formula  space group  case  method  film's refractive index n at 365 nm  film's extinction coefficient k at 365 nm
tetragonal Ta4Ge3As5  P-42m, tetragonal  gap: HSE06, wavelength: 365, period: 100, width: 30, height: 150  PBEsol, with independent particles  3.90  2.89
rhombohedral Sc2Tl2Te3Se  R-3m, rhombohedral  gap: own, wavelength: 365, period: 100, width: 30, height: 150  r2SCAN, with independent particles  3.73  2.20